DFT results

1. hexagonal In3 Ir2 Mg3 Pt1 in P$\bar{6}$2m, No. 189: DFT-r2SCAN unit cell volume 159.2 Å³, number of atoms in the cell 9
2. trigonal C3 Si2 Sn7 in P3m1, No. 156: PET-OMAD-S (machine-learned potential) volume of the conventional unit cell (12 atoms) 243.7 Å³, volume per atom 20.31 Å³
3. monoclinic As1 Ge2 Mg2 P3 in C2, No. 5: DFT-r2SCAN unit cell volume (16 atoms) 362.7 Å³, volume per atom 22.67 Å³
4. tetragonal Nb1 Ru2 Ta1 in P4/mmm, No. 123: DFT-PBEsol unit cell volume 62.28 Å³, number of formula units Z 1
5. monoclinic Al7 As7 Bi1 In1 in Cm, No. 8: PET-OMat-S (machine-learned potential) volume of the unit cell (Z = 2) 808.4 Å³
6. tetragonal Cu1 La1 Si1 in I$\bar{4}$m2, No. 119: MACE-MPA-0 (machine-learned potential) cell volume 256.5 Å³, number of formula units Z 4
7. Hf3Zr3Fe8In2 in Cm: DFT-PBEsol volume of the conventional unit cell 474.5 Å³, number of formula units Z 2
8. monoclinic Cd2 Ge1 Se4 in C2, No. 5: DFT-PBEsol (remark: doubtful: it relaxed to a cell whose proportions differ from the given one's by over 8%) conventional cell volume (Z = 2) 362.5 Å³
9. tetragonal Al1 O4 V2 in I4$_{1}$/amd, No. 141: r2SCAN+U cell volume V (Z = 4) 282.8 Å³, volume per atom 10.10 Å³
10. rock-salt ScN: DFT-PBE cell volume 92.20 Å³, number of formula units Z 4, volume per atom 11.52 Å³
11. Sc4InAlN6 in Cm: PET-OMAD-S (machine-learned potential) volume of the conventional unit cell (Z = 2) 262.3 Å³
12. trigonal Al1 Ga3 In2 P6 in P3m1, No. 156: SevenNet-l3i5 (machine-learned potential) conventional cell volume (Z = 1) 271.0 Å³